Formula	Space group	Case	Theory	Remark	Result
Ag3TeI	#146	-	HSE06	-	theoretical minimum direct band gap 1.69 eV
ordered GeS0.5Se0.5	#11	2D sheet, layer count 2	vdW-DF-cx	-	cleavage energy Ecl 0.55 J/m2
Zr5RuSn2	I4/mcm	-	r²SCAN+rVV10	the magnetic order is undecided	net magnetic moment μ 0.11 μ_B/atom
Rb3LuGe3O9	Pna21	-	r2SCAN	-	D_calc 4.46 g/cm3; energy above the convex hull of competing phases 14 meV per atom; cohesive energy 4.98 eV per atom
MgSiO2(OH)2	P21/c	-	r²SCAN+rVV10	-	mean atomic volume 7.0 Å³ per atom
AcSCl	#216	-	HSE06	-	theoretical minimum direct band gap 4.80 eV
CaMg3O4	#221	-	PBE	-	mixing enthalpy with respect to Fm-3m CaO and Fm-3m MgO 136.4 meV per atom
CoCuAl2	P4/mmm	Si substituting for Al, 1 in 16	PET-OMat-S (machine-learned potential)	-	substitutional energy 0.48 eV
LiLuPb	#186	-	r2SCAN	-	enthalpy of formation -0.56 eV per atom
RbK2Au3P2	#166	-	r²SCAN, without spin-orbit coupling, averaged at 300 K	-	average effective mass of holes 0.74 mₑ
YAuGa	P63/mmc	-	PBEsol	-	bulk modulus B 98 GPa
ScHCl	R-3m	-	r2SCAN	-	mean atomic volume 16.0 Å³ per atom